First-principles data

compound, symmetry, functional, result
alpha-BiTaO4, -, DFT-PBEsol, unit cell volume (24 atoms) 330.7 Å³; volume per atom 13.78 Å³
In2Ga3Sb5, R3m, DFT-PBEsol, unit cell volume (hexagonal axes) 930.0 Å³; number of formula units Z 3; volume per atom 31.00 Å³
rhombohedral Sc6WO12, R-3, DFT-r2SCAN, "unit cell volume (hexagonal axes, 57 atoms) 645.2 Å³; volume per atom 11.32 Å³"
hexagonal MoN2, P-6m2, DFT-HSE06, unit cell volume (Z = 1) 27.79 Å³
delafossite AgInO2, -, optB86b-vdW, "unit cell volume (hexagonal axes, 12 atoms) 178.9 Å³"
tetragonal CaFeIrGe2, I-4m2, DFT-r2SCAN, unit cell volume 175.7 Å³; number of atoms in the cell 10
orthorhombic NaTlBr4, P212121, r²SCAN+rVV10, unit cell volume (24 atoms) 757.0 Å³
tetragonal Sr2ZrTiO6, I4/m, vdW-DF, unit cell volume (20 atoms) 271.8 Å³
CaLa3Co4O12, Im-3, PBE+U, unit cell volume (40 atoms) 461.2 Å³; volume per atom 11.53 Å³
6H-B phase of Ba3NiSb2O9, -, r²SCAN+rVV10, unit cell volume 412.8 Å³; number of formula units Z 2
rhombohedral W5Mo3, R32, PET-OMat-S (machine-learned potential), unit cell volume (hexagonal axes) 390.6 Å³; number of formula units Z 3; volume per atom 16.28 Å³
orthorhombic HfGeO4, Cmmm, rSCAN, unit cell volume (12 atoms) 130.7 Å³